## Co$_{3}$Ni (P6$_{3}$/mmc), transition: Curie
r2SCAN disordered spins, mean field results
mean-field Curie temperature from disordered spins: 2625 K